Calculated properties

At the MACE-MPA-0 (machine-learned potential) level, ordered Mg0.25Cd0.75S0.5Se0.5 [R3m] (at the lattice parameters of MgPb3S2Se2) shows a lowest q = 0 optical phonon frequency ν_opt (minus sign if imaginary) of -49.73 cm⁻¹.